Formula; Symmetry; System; Theory; Remark; Result
V2MoSe6; P3m1, No. 156; -; r2SCAN+rVV10; the magnetic order is undecided; net moment 0.00 μB/atom
SrAuO2; C2/m, No. 12; -; r²SCAN; -; "shear modulus 35 GPa; Young's modulus 93 GPa"
LiLuS2; R-3m, No. 166; -; vdW-DF-C09; -; volume 18.8 Å³/atom
C6H4CsNO3; P2_1/c, No. 14; -; r2SCAN+rVV10; -; "electrons per atom (filled shells, N 2p) 3.7; band centre from the valence band top (filled shells, N 2p) -6.32 eV; electrons per atom (filled shells, H 1s) 0.7; band centre from the valence band top (filled shells, H 1s) -6.41 eV"
NaLi2TaSSe3; Cm, No. 8; -; GGA-PBEsol; doubtful: two programs disagree under PBEsol; "Poisson's ratio (Hill average) 0.303; transverse speed of sound in a polycrystal 1.187 km/s; elastic Debye temperature 122.6 K"
PtCdBi; F-43m, No. 216; -; r²SCAN; -; "density 12.16 g/cm³; energy above competing phases 11 meV/atom; cohesive energy 3.32 eV/atom; states at Fermi level 0.33 per eV per atom"
RhPtAgAl; F-43m, No. 216; -; HSE; -; volume 15.0 Å³/atom
Sc2MgRh2; Immm, No. 71; -; r²SCAN; -; "mean Bader charge (Sc) 1.53 e; mean Bader charge (Mg) 1.46 e; mean Bader charge (Rh) -2.26 e"
Y4SeS2; R-3m, No. 166; (10-11)-oriented surface, 6.6 Å thick layer; HSE; -; theoretical band gap 0.00 eV
CsSbH2Cl8; P-1; interstitial Sb; HSE; further charges may be stable; "transition level above valence band (0/-1) 2.63 eV; transition level below conduction band (0/-1) 0.76 eV"
Sr3AlSb3; Cmce, No. 64; Sb_{Al} defect; r2SCAN+rVV10 with HSE06 band edges; -; "transition level above valence band (+2/+1) 0.07 eV; transition level below conduction band (+2/+1) 0.96 eV; transition level above valence band (+1/0) 0.36 eV; transition level below conduction band (+1/0) 0.67 eV; transition level above valence band (0/-1) 0.89 eV; transition level below conduction band (0/-1) 0.13 eV"
KCu2H3Se2O10; C2/m; (11-2) surface, ending in half a plane of O over HO (out of HO2), CuHSeO2 (out of KCuHSe2O2), HO (out of HO2), half a plane of O and Cu, from the bulk band edges; r²SCAN; -; surface electron affinity 6.14 eV
Zr2NiOsSb2; P-4m2, No. 115; -; r²SCAN; -; "shear modulus 76 GPa; Young's modulus 194 GPa"
BaSrPb4; P2/m, No. 10; periodic 1/1 multilayer; HSE; -; volume 36.5 Å³/atom
AlTeS; Cmcm, No. 63; 4.5 GPa; MACE-MPA-0 (machine-learned potential); -; volume 21.8 Å³/atom
YScV2O8; I-4, No. 82; -1.5% (001) biaxial strain; GGA-PBEsol; -; volume 10.8 Å³/atom
La5RuIn2; Pbam, No. 55; -; r²SCAN; -; "mean Bader basin volume (La) 27.8 Å³; mean Bader basin volume (Ru) 34.8 Å³; mean Bader basin volume (In) 41.4 Å³"
ScAl2N3; I-4m2, No. 119; -; WC; -; lowest optical phonon at the zone centre (negative if imaginary) 206.8 cm⁻¹
Ti4AgIn3; I4/mmm, No. 139; -; r²SCAN; -; "electrons per atom (filled shells, In 5p) 2.6; band centre from the Fermi level (filled shells, In 5p) -3.08 eV"
Cs2Li3GaSe4; Ibam, No. 72; -; HSE; -; theoretical band gap 3.72 eV
film of BaZnOS(010) on orthorhombic BaTiO3(100); -; -; r2SCAN+rVV10; -; "work of separation 0.620 J/m²; shortest distance across 2.60 Å; interface dipole -0.382 eV"
HoTc2; P6_3/mmc, No. 194; -; r²SCAN; -; "shear modulus 8.5 GPa; Young's modulus 25.0 GPa; Poisson ratio 0.48; density 11.1 g/cm³; hydrostatic bulk modulus 180 GPa; universal anisotropy index 9.9"
MgMnAu2; P4/mmm, No. 123; -; r²SCAN; -; "plasma frequency 6.21 eV; rms Fermi velocity 9.23 ×10⁵ m/s; resistivity times mean free path 12.2 ×10⁻¹⁶ Ω m²; lowest plasma frequency 5.94 eV; highest plasma frequency 6.35 eV; resistivity times mean free path along best axis 12.0 ×10⁻¹⁶ Ω m²"
NaV2O4; Pmmn, No. 59; -; r2SCAN+U; -; "other spins edge below the valence band top 2.52 eV; other spins edge above the conduction band bottom 0.81 eV"